Calculations on Pd6AgAl2 (Fmmm, No. 69) with DFT (PBEsol) yield a unit-cell volume of 522.4 Å³ and a number of formula units Z of 4.

Calculations on CuPt-ordered InP0.5As0.5 with GFN1-xTB (tight binding) yield a cell volume (hexagonal axes) of 326.8 Å³, a number of atoms in the cell of 12 and a volume per atom of 27.24 Å³.

With rev-vdW-DF2, we obtain for Tl3AsS4 fangite a conventional cell volume of 887.7 Å³, a number of formula units Z of 4 and a volume per atom of 27.74 Å³.

With DFT (PBEsol), we obtain for SrNi5P2 (Immm, No. 71) a cell volume V of 213.1 Å³ and a number of atoms in the cell of 16.

With SevenNet-0 (machine-learned potential), we obtain for Zr5C2N3 (C2/m) a unit cell volume (20 atoms) of 253.7 Å³ and a volume per atom of 12.68 Å³.

Calculations on Nb5Ga (P2/m) with HISS yield a unit cell volume of 104.0 Å³, a number of formula units Z of 1 and a volume per atom of 17.33 Å³.

Calculations on CaSnWO6 (P312) with DFT (r2SCAN) yield a volume of the unit cell of 120.1 Å³, a number of atoms in the cell of 9 and a volume per atom of 13.35 Å³.

Calculations on SrPdRuGe2 (F222, No. 22) with DFT (r2SCAN) yield a unit cell volume (Z = 4) of 387.5 Å³.

With DFT (PBEsol), we obtain for barium zincate (Pnma, No. 62) a unit cell volume of 254.7 Å³ and a number of atoms in the cell of 16.

With Stillinger-Weber (force field), we obtain for ordered Zn0.75Cd0.25Te (P-43m, No. 215) a cell volume of 237.5 Å³ and a number of atoms in the cell of 8.

Calculations on RbZnAs (P6_3/mmc, No. 194) with DFT (PBEsol) yield a volume of the unit cell of 165.9 Å³ and a number of formula units Z of 2.

Calculations on Sr2CaGeO (P4/mmm, No. 123) with r2SCANh yield a cell volume (5 atoms) of 120.1 Å³.